Calculated properties

When Mg3Ir2RhIn3 in P-62m is calculated with r2SCAN+SOC, the volume is 17.7 A^3/atom.
We ran r2SCAN on HgPd3Au4Po4Te6 in C2/m and found that its volume is 26.1 A^3/atom.